Computed values

[r2SCAN+U] Ca8Mn5Ti3O24 in P4/mmm: total spin moment = 3.00 μB/formula unit
[r2SCAN+rVV10] YZrAsS5 in P2_1/c: magnetic moment = 0.00 μB/formula unit
[r2SCAN+rVV10] Sn3Ge2Br8 in R-3m: total spin moment per formula unit = 0.00 μB
[r²SCAN] NbNF2 in Pmc21: net magnetic moment = 0.00 μB per formula unit
[r²SCAN] Y3CoPd2Pb3 in P-62m: total magnetic moment = 0.00 μB per formula unit
[r²SCAN] ThNi2Al in P63/mmc: magnetic moment per formula unit = 0.00 μB
[r²SCAN] Fe4MnPd2Ni in P4/mmm (remark: another spin order may be lower): total spin moment = 16.97 μB per formula unit
[r2SCAN+rVV10] IrSeI in Pnma: magnetic moment per formula unit = 0.00 μB
[r²SCAN] CsBaPS4 in Pnma: net moment per formula unit = 0.00 μB
[PBE0] BaZn(CO3)2 in R-3: total magnetic moment per formula unit = 0.00 μB
[r²SCAN] Sc15Mg6B18F2 in P31m (remark: the magnetic order is undecided): magnetic moment = 2.31 μB per formula unit
[WC] Co3Cu in P-6m2 (remark: another spin order may be lower): total spin moment per formula unit = 4.69 μB